Within HSE06 with spin–orbit coupling, p-type carriers in rhombohedral Mg3MoO6 (R3) is found to have a Seebeck coefficient (1e+18 cm⁻³ doping, 600 K) of 806 μV/K, a Seebeck coefficient (1e+19 cm⁻³ doping, 600 K) of 608 μV/K, a Seebeck coefficient (1e+20 cm⁻³ doping, 600 K) of 411 μV/K and a Seebeck coefficient (1e+21 cm⁻³ doping, 600 K) of 224 μV/K.